Within r²SCAN+SOC, Heusler LuPd<sub>2</sub>Sn is found to have a unit cell volume (Z = 4) of 295.6 Å³ and a volume per atom of 18.47 Å³. AuSnO(BO<sub>3</sub>) (P-1) was studied in r²SCAN+rVV10, where its unit cell volume equals 175.7 Å³ and its number of formula units Z equals 2. Within r2SCAN meta-GGA, lutetium molybdate (C2/c) is found to have a unit cell volume (68 atoms) of 876.5 Å³. Within HSE06 hybrid DFT, Pd3Cu (Pmmm) is found to have a unit cell volume (4 atoms) of 57.28 Å³. Within DFT-LDA, 1T-SnSe2 (P-3m1) is found to have a unit cell volume (3 atoms) of 74.01 Å³ and a volume per atom of 24.67 Å³. Within r2SCAN meta-GGA, KNaRbIrH6 (F-43m) is found to have a unit cell volume of 581.6 Å³ and a number of formula units Z of 4. BaBrI (P3m1) was studied in optB88-vdW, where its unit cell volume (3 atoms) equals 137.1 Å³ and its volume per atom equals 45.71 Å³. Within PBEsol+U, BaPt<sub>4</sub>Ag (F-43m) is found to have a unit cell volume of 449.5 Å³ and a number of formula units Z of 4. CsRb<sub>3</sub>AuICl<sub>2</sub> (Pm) was studied in MACE-MPA-0+D3(BJ) (machine-learned potential), where its unit cell volume equals 328.9 Å³ and its number of formula units Z equals 1. Sr<sub>3</sub>Mg<sub>3</sub>In<sub>2</sub>Ga (P-62m) was studied in DFT (PBEsol), where its unit cell volume (9 atoms) equals 258.2 Å³. Ba<sub>2</sub>InGa (Amm2) was studied in r2SCAN meta-GGA, where its unit cell volume (16 atoms) equals 603.0 Å³ and its volume per atom equals 37.69 Å³. Within r2SCAN meta-GGA, zinc-blende cuprous iodide is found to have a unit cell volume (Z = 4) of 218.5 Å³. Within r2SCAN meta-GGA, Cs2RbWCl6 (Fm-3m) is found to have a unit cell volume (40 atoms) of 1314 Å³. Pr<sub>2</sub>Te<sub>4</sub>O<sub>11</sub> (C2/c) was studied in rVV10, where its unit cell volume equals 1083 Å³ and its number of atoms in the cell equals 68. Within r²SCAN+rVV10, KIr<sub>4</sub>Al<sub>3</sub>Sn (P4/nmm) is found to have a unit cell volume (18 atoms) of 316.6 Å³. Within MACE-MPA-0 (machine-learned potential), Pd<sub>2</sub>PtAl (P4/mmm) is found to have a unit cell volume (Z = 1) of 60.23 Å³. Within r²SCAN+SOC, Ag<sub>2</sub>Cu<sub>3</sub>Ge (R-3m) is found to have a unit cell volume (hexagonal axes) of 253.6 Å³ and a number of atoms in the cell of 18. MgZn<sub>4</sub>S<sub>3</sub>O<sub>2</sub> (Imm2) was studied in DFT (PBEsol), where its unit cell volume equals 322.5 Å³ and its number of atoms in the cell equals 20. Within HSE06 hybrid DFT, α-NbO2 (I41/a) is found to have a unit cell volume (96 atoms) of 1116 Å³. Within PBE+U, La<sub>2</sub>MgNiO<sub>6</sub> (R-3) is found to have a unit cell volume (hexagonal axes) of 352.5 Å³ and a number of atoms in the cell of 30. Within DFT (PBEsol), CdBe4Se5 (I-4m2) is found to have a unit cell volume of 377.3 Å³ and a number of atoms in the cell of 20. TaRu (P4/mmm) was studied in DFT-LDA, where its unit cell volume equals 30.27 Å³, its number of formula units Z equals 1 and its volume per atom equals 15.13 Å³. Within r²SCAN+rVV10, C<sub>17</sub>H<sub>13</sub>BF<sub>2</sub>N<sub>2</sub>O (P-1) is found to have a unit cell volume of 668.9 Å³ and a number of formula units Z of 2. Si<sub>6</sub>As<sub>8</sub>Se<sub>3</sub> (P31m) was studied in r²SCAN+D4, where its unit cell volume (51 atoms) equals 1237 Å³. MgCu<sub>2</sub>GeO<sub>4</sub> (I-4) was studied in vdW-DF-C09, where its unit cell volume equals 191.4 Å³ and its number of formula units Z equals 2. Hg3HfTe2F6 (P-3m1) was studied in r²SCAN+rVV10, where its unit cell volume (12 atoms) equals 255.4 Å³ and its volume per atom equals 21.28 Å³. Within r²SCAN+D4, AgCuTeBr6 (R3) is found to have a unit cell volume (hexagonal axes, 27 atoms) of 790.6 Å³. Y<sub>3</sub>GaO (Pm-3m) was studied in WC, where its unit cell volume (5 atoms) equals 99.96 Å³. Within r2SCAN meta-GGA, Hf<sub>2</sub>TaTiO<sub>8</sub> (C222) is found to have a unit cell volume (24 atoms) of 318.6 Å³. Pt<sub>3</sub>Zn<sub>2</sub> (P4/mmm) was studied in r2SCAN meta-GGA, where its unit cell volume (Z = 2) equals 143.8 Å³ and its volume per atom equals 14.38 Å³. Within r²SCAN+U, Ba<sub>2</sub>CaCuFe<sub>2</sub>F<sub>14</sub> (C2/c) is found to have a unit cell volume (Z = 4) of 1092 Å³. Within r²SCAN+rVV10, ZrSbAs (Cmcm) is found to have a unit cell volume (12 atoms) of 250.4 Å³.